Q: What does r2SCAN and r2SCAN+rVV10 give for CdZn3Se4 (Amm2)?
A: The high-frequency dielectric constant ε_∞ is 6.47, the lattice contribution to the static dielectric constant is 3.14, the RI is 2.54, the birefringence is 0.008, the reflectance in the transparent region below the gap is 0.190 and the electronic polarizability α_e is 29.4 Å³ per formula unit.

Task: estimate the r2SCAN and r2SCAN+rVV10 result for PtSe2 (R-3m).
Answer: high-frequency dielectric constant ε_∞ 17.8, lattice contribution to the static dielectric constant 0.95, RI 4.22, birefringence 1.041, reflectance in the transparent region below the gap 0.380 and electronic polarizability α_e 13.4 Å³ per formula unit

Q: What does HSE06 give for YbLiS2 (R-3m)?
A: The high-frequency dielectric constant ε_∞ is 5.30, the RI is 2.30, the birefringence is 0.201, the reflectance in the transparent region below the gap is 0.155 and the electronic polarizability α_e is 11.1 Å³ per formula unit.

Task: estimate the r2SCAN and r2SCAN+rVV10 result for Al2TeSe4 (I4/m).
Answer: high-frequency dielectric constant ε_∞ 7.98, lattice contribution to the static dielectric constant 8.37, RI 2.83, birefringence 0.634, reflectance in the transparent region below the gap 0.228 and electronic polarizability α_e 30.2 Å³ per formula unit

Q: What does r²SCAN give for WSr3N4 (Pmn21)?
A: The high-frequency dielectric constant ε_∞ is 4.61, the lattice contribution to the static dielectric constant is 5.48, the RI is 2.15, the birefringence is 0.022, the reflectance in the transparent region below the gap is 0.133 and the electronic polarizability α_e is 20.2 Å³ per formula unit.

Q: What does r2SCAN+U and HSE06 give for MnGeS3O12 (R3c)?
A: The high-frequency dielectric constant ε_∞ is 2.58, the lattice contribution to the static dielectric constant is 4.02, the RI is 1.61, the birefringence is 0.009, the reflectance in the transparent region below the gap is 0.054 and the electronic polarizability α_e is 18.0 Å³ per formula unit.

Q: What does r²SCAN give for Cs2ZnH4 (Pnma)?
A: The high-frequency dielectric constant ε_∞ is 3.06, the lattice contribution to the static dielectric constant is 4.11, the RI is 1.75, the birefringence is 0.003, the reflectance in the transparent region below the gap is 0.074 and the electronic polarizability α_e is 14.6 Å³ per formula unit.

Task: estimate the r²SCAN result for Rb2NaAl6F21 (C2) (remark: has imaginary modes).
Answer: high-frequency dielectric constant ε_∞ 1.87, RI 1.37, birefringence 0.006, reflectance in the transparent region below the gap 0.024, electronic polarizability α_e 21.0 Å³ per formula unit and highest polar LO phonon frequency 795 cm⁻¹

Q: What does PBEsol+U give for Ti2MnO6 (P42/mnm)?
A: The high-frequency dielectric constant ε_∞ is 8.88, the lowest optical phonon frequency at Γ is 39 cm⁻¹, the highest phonon frequency at Γ with the non-analytical term correction is 784 cm⁻¹, the Δn(0) is 1.28 and the wavenumber of the lowest infrared-active vibration is 160 cm⁻¹.

Q: What does HSE06 give for HfTeO5 (C2/c)?
A: The high-frequency dielectric constant ε_∞ is 3.90, the RI is 1.98, the birefringence is 0.124, the reflectance in the transparent region below the gap is 0.107 and the electronic polarizability α_e is 10.3 Å³ per formula unit.

Q: What does r2SCAN+rVV10 give for CsCl-type TlBr?
A: The high-frequency dielectric constant ε_∞ is 5.73.
Measurements on TlBr (Pm-3m) find an electronic permittivity of 5.41 (CsCl type).

Q: What does r2SCAN+rVV10 and HSE06 give for GdBaCl5 (C2/c)?
A: The high-frequency dielectric constant ε_∞ is 3.39, the lattice contribution to the static dielectric constant is 9.03, the RI is 1.84, the birefringence is 0.034, the reflectance in the transparent region below the gap is 0.087 and the electronic polarizability α_e is 18.9 Å³ per formula unit.

Q: What does r2SCANh give for Hf2CN2F6 (P42/mcm)?
A: The high-frequency dielectric constant ε_∞ is 2.71, the lowest optical phonon frequency at Γ is -18 cm⁻¹ and the highest phonon frequency at Γ with the non-analytical term correction is 2358 cm⁻¹.

Task: estimate the r²SCAN result for beta-AlGaO3.
Answer: high-frequency dielectric constant ε_∞ 3.34, lattice contribution to the static dielectric constant 6.22, RI 1.83, birefringence 0.046, reflectance in the transparent region below the gap 0.086 and electronic polarizability α_e 5.14 Å³ per formula unit

Task: estimate the HSE06+D3 result for ZnCu2SiTe4 (I-42m).
Answer: high-frequency dielectric constant ε_∞ 9.01, lowest optical phonon frequency at Γ 52 cm⁻¹ and highest phonon frequency at Γ with the non-analytical term correction 391 cm⁻¹

Task: estimate the HSE06 result for Ta2BaO6 (P-31m).
Answer: high-frequency dielectric constant ε_∞ 3.52, RI 1.88, birefringence 0.215, reflectance in the transparent region below the gap 0.093 and electronic polarizability α_e 15.3 Å³ per formula unit

Task: estimate the HSE06 result for Hf3Ba4O10 (I4/mmm).
Answer: high-frequency dielectric constant ε_∞ 3.99, RI 2.00, birefringence 0.006, reflectance in the transparent region below the gap 0.111 and electronic polarizability α_e 31.3 Å³ per formula unit

Task: estimate the r²SCAN result for Ga6Sr5O14 (P21/c).
Answer: high-frequency dielectric constant ε_∞ 3.26, lattice contribution to the static dielectric constant 7.57, RI 1.81, birefringence 0.011, reflectance in the transparent region below the gap 0.083 and electronic polarizability α_e 37.3 Å³ per formula unit

Q: What does PBEsol+U give for Pd4SrO8 (R-3m)?
A: The high-frequency dielectric constant ε_∞ is 6.47, the lattice contribution to the static dielectric constant is 3.83, the RI is 2.54, the birefringence is 1.080, the reflectance in the transparent region below the gap is 0.190 and the electronic polarizability α_e is 30.2 Å³ per formula unit.

Task: estimate the HSE06 result for InAsS3 (Cmc21).
Answer: high-frequency dielectric constant ε_∞ 8.61, RI 2.93, birefringence 0.823, reflectance in the transparent region below the gap 0.242 and electronic polarizability α_e 18.7 Å³ per formula unit